Task: estimate the PBEsol+DMFT result for VCr2Co5 [I4/mmm, #139].
Answer: electronic heat capacity coefficient 31.952 mJ/(mol K²)

Q: What does DFT-r2SCAN give for YScTeO6 [P-31c, #163]?
A: The constant-volume heat capacity at 50 K is 20.7 J/(mol K), the constant-volume heat capacity at 100 K is 61.2 J/(mol K), the constant-volume heat capacity at 200 K is 127.8 J/(mol K), the constant-volume heat capacity at 298 K is 166.5 J/(mol K), the constant-volume heat capacity at 600 K is 206.1 J/(mol K) and the constant-volume heat capacity at 1000 K is 217.8 J/(mol K).